Calculated properties

A sheet of InCuP₂Se₆ (space group P3̄1c) (1 layer) was studied in SevenNet-l3i5+D3(BJ) (machine-learned potential), where its energy of cleavage equals 0.36 J m-2.